First-principles data

r²SCAN-D4 gives SiGeO4 in the Theta-1 (TON) structure with 2 CF2 groups at bridging sites a magnitude of the H2O adsorption energy of 42.3 kJ mol⁻¹ and a mass density of 2.68 g/cm3.